We ran MACE-MPA-0 (machine-learned potential) on Fe5Ga2Si (space group I4/mmm) and found that its volume of the conventional unit cell is 189.6 Å³ and its number of atoms in the cell is 16.
We ran r2SCAN on Rb₄KBaMg₈Ga₈(NO)F₄₈·2H₂O (space group P1) and found that its volume of the conventional unit cell is 1079 Å³, its number of formula units Z is 1 and its volume per atom is 13.83 Å³.
When Ge₃Sb₂O₉ (space group P6₃/m) is calculated with HSEsol, the volume of the conventional unit cell is 416.4 Å³ and the number of atoms in the cell is 28.
When Zn₃Hg₅S₈ (space group Pm) is calculated with HSE06, the volume of the conventional unit cell is 377.4 Å³, the number of atoms in the cell is 16 and the volume per atom is 23.59 Å³.
We ran r2SCAN+D3(BJ) on Hg₃S₂Te (space group I-4m2) and found that its volume of the conventional unit cell is 342.1 Å³, its number of formula units Z is 2 and its volume per atom is 28.51 Å³.
We ran PET-MAD-S 1.6+D3(BJ) (machine-learned potential) on CuC₂NH₂Br (space group P-1) and found that its volume of the conventional unit cell (Z = 2) is 186.9 Å³ and its volume per atom is 13.35 Å³.
When Ba₂U₃O₁₁ (space group Cm) is calculated with r2SCAN+U, the volume of the conventional unit cell (Z = 2) is 544.6 Å³.
When chalcopyrite ZnGeP₂ (space group I-42d) is calculated with PBEsol+D3(BJ), the volume of the conventional unit cell is 313.8 Å³ and the number of atoms in the cell is 16.
When Pb₂Sn₄TeSe₅ (space group C2) is calculated with r2SCAN (remark: doubtful: the cells may differ in a second way, such as a distortion that only some of them made, so their differences needn't come from the stated change), the volume of the conventional unit cell (24 atoms) is 703.0 Å³ and the volume per atom is 29.29 Å³.
When Cu21OTe16 (space group P1) is calculated with r2SCAN, the volume of the conventional unit cell (Z = 1) is 791.2 Å³.
When ScCoSi (space group Pnma) is calculated with MACE-MPA-0 (machine-learned potential), the volume of the conventional unit cell (Z = 4) is 174.6 Å³.
When VMoSi₄ (space group P2) is calculated with PBE, the volume of the conventional unit cell is 237.2 Å³ and the number of atoms in the cell is 18.